First-principles data

[r2SCAN] SrAg3Sb2(11-2) surface [C2/m, monoclinic]: surface energy γ = 0.49 J m⁻²
[r2SCAN] Ba2Pt2Ag(001) surface [Immm, orthorhombic], Ba-terminated, with Pt2Ag beneath: surface energy γ = 0.57 J m⁻²
[r²SCAN+rVV10] SiO2(100) surface [Cmc21, orthorhombic]: surface energy γ = 1.73 J m⁻² [measured: SiO2 (amorphous, fused silica): mean surface energy = 0.3 J/m² (approximate, solid-vapour)]
[r2SCAN] AgCuAl2S4(010) surface [Pc, monoclinic]: surface energy γ = 0.55 J m⁻²